{"formula": "Ni3La", "sg": "R-3m, no. 166", "xc": "r²SCAN", "permittivity at 633 nm (ε1)": -1.4, "permittivity at 633 nm (ε2)": 18}
{"formula": "WAl12", "sg": "Im-3", "xc": "r²SCAN", "highest phonon energy [meV]": 48}
{"formula": "CsAsSe2", "sg": "Pbca, no. 61", "case": "Cs_i defect", "xc": "r2SCAN+rVV10 with HSE06 band edges", "remark": "further charges may be stable", "zero phonon line (hole capture at charge 0) [eV]": 1.13, "relaxation energy (hole capture at charge 0) [eV]": 0.58, "emission peak if radiative (hole capture at charge 0) [eV]": 0.55, "emission width at 300 K (hole capture at charge 0) [eV]": 0.41}
{"formula": "Nb7TaLi8O24", "sg": "R3, no. 146", "case": "temp. 600 K", "xc": "r²SCAN", "cubic forces at classical thermal displacements percent of harmonic": 22, "four phonon percent of heat carrying phonons scattering": 12}